Crystal & Symmetry & Case & Method & Remark & Formation energy with Fermi level in mid gap [eV] \\
\hline
Mg$_{2}$NbN$_{3}$ & C2/c & $\mathrm{V_{Mg}}$ center, at the chemical potential limit most favorable to the defect & r2SCAN with HSE06 band edges & - & 3.71 \\
ordered ZnSe$_{0.875}$S$_{0.125}$ & F$\bar{4}$3m & $\mathrm{Li_{Zn}}$ center, Wyckoff site 16e at 0.62, 0.62, 0.62, growth conditions giving the lowest defect formation energy & r2SCAN with HSE06 band edges & - & -0.12 \\
2H-CuAlO2 & P63/mmc & interstitial O, in the growth that favours it most & r2SCAN with HSE06 band edges & further charges may be stable & 2.00 \\
anorpiment (As2S3) & P-1 & As on S's site, site 2i at 0.5 0.12 0.76, in the growth that favours it most & r2SCAN+rVV10 with HSE06 band edges & - & 1.14 \\